According to DFT-HSE06, orthorhombic TlAg$_{2}$PO$_{4}$ [I222] has a calculated band gap of 2.8 eV.
According to DFT-HSE06, hexagonal CrSi$_{2}$ (ε$_{biax}$ = -0.75% in the (0001) plane) has a calculated band gap of 1.4 eV. As measured, unstrained CrSi2 (C40, P6222) has a band gap of 0.35 eV (single crystal).